First-principles data

Crystal & Space group & Theory & Remark & Total spin moment [μB per formula unit] \\
\hline
Y6C2I7 & C2/m & r2SCAN+rVV10 & - & 0.68 \\
Y4BCF4 & No. 164 & r2SCAN & - & 0.00 \\
PrFe4P12 & No. 204 & PBE & 4f moments left out & 0.00 \\
LiPbMnTa2S5 & No. 156 & r2SCAN & - & 0.00 \\
Li2PdH4 & No. 136 & r2SCAN & - & 0.00 \\
Cu3In & No. 59 & r2SCAN+rVV10 & - & 0.00 \\
FrTcF6 & No. 166 & r2SCAN & - & 2.0 \\
Th2Ru3Ir3B4 & No. 65 & r2SCAN & - & 0.25 \\